DFT results

Bi3Sn3La2 (Pmmm) was studied in r²SCAN+rVV10, where its conventional cell volume (Z = 1) equals 233.0 Å³.

Cs2RbInF6 (Fm-3m) was studied in PBEsol, where its conventional cell volume equals 835.7 Å³, its number of atoms in the cell equals 40 and its volume per atom equals 20.89 Å³.

Within r2SCAN, Ga5CoHf (P4/mmm) is found to have a conventional cell volume (7 atoms) of 109.7 Å³ and a volume per atom of 15.67 Å³.

Within r²SCAN+U, Cu2Ac2O5 (Pbam) is found to have a conventional cell volume (36 atoms) of 484.9 Å³ and a volume per atom of 13.47 Å³.

Ag3Pt (Pm-3m) was studied in PBEsol, where its conventional cell volume equals 64.39 Å³, its number of atoms in the cell equals 4 and its volume per atom equals 16.10 Å³.

Sn2Ta2S6TeSe (P3m1) was studied in rVV10, where its conventional cell volume (12 atoms) equals 280.5 Å³.

Within SevenNet-l3i5 (machine-learned potential), SrZnPd4 (Cmmm) is found to have a conventional cell volume of 226.8 Å³ and a number of formula units Z of 2.

Within r2SCAN, YB12 (Fm-3m) is found to have a conventional cell volume of 420.2 Å³ and a number of atoms in the cell of 52.